Simulation summary

hybrid DFT (HSE06) gives Cs18CrAs14O4I10 [P1] a calculated E_gap of 1.11 eV. DFT (r2SCAN) predicts that orthorhombic MgZrGe [#62] has a principal component of the electric field gradient at the magnesium site of -0.33 ×10²¹ V/m², a Mg quadrupolar asymmetry parameter ηQ of 0.67, a magnitude of CQ(Mg) of 1.61 MHz, a maximum magnesium nuclear quadrupole resonance (NQR) frequency of 0.450 MHz, a principal component of the electric field gradient at the zirconium site of -1.76 ×10²¹ V/m² and a Zr quadrupolar asymmetry parameter ηQ of 0.90. DFT (r2SCAN) gives trigonal Zr3NbAl2C2 [#156] an average interband dielectric loss factor ε″ over the 800–2500 nm band of 28. DFT (r2SCAN) predicts that cubic Cd6HfO8 [#225] (remark: doubtful) has a mean electronic dielectric constant ε∞ of 4.946 and an isotropically averaged refractive index n(λ → ∞) of 2.224. r²SCAN+rVV10 gives rhombohedral RaHgO2 [#166] an electron effective mass for density of states calculations of 0.53 m₀, a Nc at 300 K of 9.8e+18 cm^-3, a ΔE to next CB of 3.84 eV, an effective mass of a hole (m*h) of 1.6 m₀, a DOS effective mass m*_DOS (holes) of 4.4 m₀ and a valence-band effective DOS at 300 K of 2.3e+20 cm^-3. DFT (r2SCAN) predicts that tetragonal Pu2MgGe2 [#127] has an energy above the ground-state hull of 21 meV atom⁻¹, an E_coh per atom of 3.78 eV per atom, a calculated density of 9.40 g/cm3 and a ΔHf (incl. SOC) of -0.588 eV per atom. DFT (r2SCAN) predicts that monoclinic SrBi(BF4)F6 [#14] has a B0 of 26 GPa. r²SCAN+U gives triclinic NiPtO3 [#2] a calculated density of 9.80 g/cm3 and a formation energy with respect to competing phases of 29 meV atom⁻¹.